DFT results

We ran r2SCAN+U on CsGaNpBr6 in P312 and found that its electrons per atom (filled shells, Np 5f) is 3.8, its band centre from the valence band top (filled shells, Np 5f) is -1.70 eV, its electrons per atom (filled shells, Br 4p) is 5.3 and its band centre from the valence band top (filled shells, Br 4p) is -2.03 eV.

We ran r2SCAN on La2Ni4In3 in Cmce and found that its electrons per atom (filled shells, La 5d) is 2.4, its band centre from the Fermi level (filled shells, La 5d) is -2.56 eV, its electrons per atom (filled shells, La 4f) is 0.2, its band centre from the Fermi level (filled shells, La 4f) is -1.69 eV, its electrons per atom (filled shells, Ni 3d) is 8.9 and its band centre from the Fermi level (filled shells, Ni 3d) is -1.81 eV.

We ran r2SCAN+rVV10 on C19H15N3O3 in P-1 and found that its electrons per atom (filled shells, N 2p) is 3.2 and its band centre from the valence band top (filled shells, N 2p) is -4.84 eV.

We ran r2SCAN on Zr$_3$PtP in Cmcm and found that its electrons per atom (filled shells, Zr 4d) is 3.0, its band centre from the Fermi level (filled shells, Zr 4d) is -2.38 eV, its electrons per atom (filled shells, Pt 5d) is 8.8, its band centre from the Fermi level (filled shells, Pt 5d) is -4.04 eV, its electrons per atom (filled shells, P 3p) is 3.7 and its band centre from the Fermi level (filled shells, P 3p) is -3.96 eV.

We ran r2SCAN+rVV10 on AgTeS$_2$O$_8$ in C2/m and found that its electrons per atom (filled shells, S 3p) is 1.2, its band centre from the valence band top (filled shells, S 3p) is -7.21 eV, its electrons per atom (filled shells, O 2p) is 4.8 and its band centre from the valence band top (filled shells, O 2p) is -4.16 eV.

We ran r2SCAN on LiPdPSe$_4$ in I4/mcm and found that its electrons per atom (filled shells, Pd 4d) is 9.0, its band centre from the valence band top (filled shells, Pd 4d) is -2.42 eV, its electrons per atom (filled shells, P 3p) is 2.9, its electrons per atom (filled shells, Se 4p) is 4.4 and its band centre from the valence band top (filled shells, Se 4p) is -3.00 eV.

When Ru$_2$TaGe in I4/mmm is calculated with r2SCAN, the electrons per atom (filled shells, Ge 4p) is 2.8 and the band centre from the Fermi level (filled shells, Ge 4p) is -4.95 eV.

When LuFe$_4$Al$_8$ in I4/mmm is calculated with r2SCAN, the electrons per atom (filled shells, Lu 5d) is 2.5, the band centre from the Fermi level (filled shells, Lu 5d) is -2.68 eV, the electrons per atom (filled shells, Lu 4f) is 14, the band centre from the Fermi level (filled shells, Lu 4f) is -4.71 eV, the electrons per atom (filled shells, Fe 3d) is 6.9 and the band centre from the Fermi level (filled shells, Fe 3d) is -2.29 eV.

We ran r2SCAN on RbK2Zn2F7 in I4/mmm, no. 139 and found that its electrons per atom (filled shells, F 2p) is 5.8 and its band centre from the valence band top (filled shells, F 2p) is -2.36 eV.

We ran r2SCAN+rVV10 on LaAuSb in P3m1 and found that its electrons per atom (filled shells, La 5d) is 2.2, its band centre from the Fermi level (filled shells, La 5d) is -2.57 eV, its electrons per atom (filled shells, La 4f) is 0.2, its band centre from the Fermi level (filled shells, La 4f) is -2.20 eV, its electrons per atom (filled shells, Au 5d) is 9.6 and its band centre from the Fermi level (filled shells, Au 5d) is -5.27 eV.

We ran r2SCAN+U on SrInMoF6 in P-31c and found that its electrons per atom (filled shells, F 2p) is 5.7 and its band centre from the valence band top (filled shells, F 2p) is -4.63 eV.

We ran r2SCAN on LaMgPd$_4$Sb$_2$ in R$\bar{3}$m and found that its electrons per atom (filled shells, Sb 5s) is 1.5, its band centre from the Fermi level (filled shells, Sb 5s) is -10.12 eV, its electrons per atom (filled shells, Sb 5p) is 3.6 and its band centre from the Fermi level (filled shells, Sb 5p) is -3.61 eV.